TiOs3B8 (titanium osmium boride) in #194
functional: r2SCAN
cell volume: 216.0 Å³
number of formula units Z: 2
volume per atom: 9.000 Å³

ZrAlSb2 (zirconium aluminum antimonide) in #38
functional: LDA
cell volume: 175.0 Å³
number of atoms in the cell: 8
volume per atom: 21.87 Å³

intermetallic TaNbCr4 in #216
functional: r2SCAN
cell volume: 329.0 Å³
number of formula units Z: 4

SrAg2Te2 (strontium silver telluride) in #164
functional: LDA
cell volume: 135.1 Å³
number of formula units Z: 1
volume per atom: 27.02 Å³